[HSE] Lu1 Se2 Tl1 in R-3m, rhombohedral, (01-12) facet, terminated by Se over TlLu, from the bulk band edges: surface electron affinity = 3.80 eV
[r²SCAN+rVV10] C3H9NO3S in P212121: electron mass (along c) = 1.4 m_e, electron mass (along a) = 1.7 m_e, electron mass (along b) = 6.6 m_e
[r²SCAN] Sn1 Te4 Y4 in C2/m, monoclinic: volume = 33.2 Å³/atom
[r²SCAN+rVV10] Ag1 Ba2 Ga1 N1 in P2_1/m, monoclinic: wavelength (dip in reflectance) = 530 nm, reflectance (dip in reflectance) = 27 %